Calculated properties

r2SCAN meta-GGA run on dipotassium sulfite [#164] finished: volume = 17.7 A^3/atom
HSE06+D3 run on PbSn11S24 [#148] finished: volume = 21.9 A^3/atom